First-principles data

Task: estimate the r2SCAN result for Co3Sn3H in P-6m2.
Answer: density 8.49 g/cm3, cohesive energy (E_coh) 3.61 eV/atom and DOS at EF 0.271 per eV per atom

Q: What does r2SCAN give for KB2PO6 in Cc?
A: The density is 2.93 g/cm3 and the cohesive energy (E_coh) is 5.85 eV/atom.

Q: What does r2SCAN give for zirconium vanadium arsenide (ZrVAs) in I4/mmm?
A: The density is 7.14 g/cm3, the ΔE vs. competing phases is -78 meV/atom, the cohesive energy (E_coh) is 5.39 eV/atom and the DOS at EF is 0.52 per eV per atom.

Q: What does r²SCAN+rVV10 give for calcium tin telluride (CaSnTe2) in P4/nmm?
A: The density is 5.36 g/cm3, the ΔE vs. competing phases is 19 meV/atom and the cohesive energy (E_coh) is 3.76 eV/atom.

Task: estimate the r²SCAN+rVV10 result for Rb2AuBi in Cmcm.
Answer: density 6.28 g/cm3, ΔE vs. competing phases -31 meV/atom and cohesive energy (E_coh) 2.49 eV/atom

Task: estimate the r²SCAN+rVV10 result for Tl2PdSiS4 in I4/mcm.
Answer: density 6.03 g/cm3, ΔE vs. competing phases 11 meV/atom and cohesive energy (E_coh) 3.91 eV/atom

Q: What does r²SCAN+rVV10 give for antiperovskite Mn3NiN in Pm-3m?
A: The density is 6.84 g/cm3, the cohesive energy (E_coh) is 4.41 eV/atom and the DOS at EF is 0.57 per eV per atom.

Q: What does r²SCAN+rVV10 give for Bi2NBr2F in Pm?
A: The density is 7.78 g/cm3, the ΔE vs. competing phases is 151 meV/atom and the cohesive energy (E_coh) is 3.10 eV/atom.

Task: estimate the PBE result for ErNi2B2 in C2/c.
Answer: density 8.48 g/cm3, ΔE vs. competing phases -10 meV/atom and DOS at EF 0.50 per eV per atom

Task: estimate the r²SCAN+rVV10 result for LuHS2 in Cmc2_1.
Answer: density 4.59 g/cm3, ΔE vs. competing phases 27 meV/atom and cohesive energy (E_coh) 4.75 eV/atom

Task: estimate the r2SCAN result for potassium beryllium oxide (K2Be2O3) in P-1.
Answer: density 2.15 g/cm3, ΔE vs. competing phases 64 meV/atom and cohesive energy (E_coh) 4.80 eV/atom

Task: estimate the r²SCAN+rVV10 result for U2N2Te in I4/mmm.
Answer: density 10.96 g/cm3 and cohesive energy (E_coh) 6.50 eV/atom
Measurements on U2N2Te (I4/mmm) find a density of 10.64 g/cm³ ((Na0.25Bi0.75)2O2Cl type, X-ray density).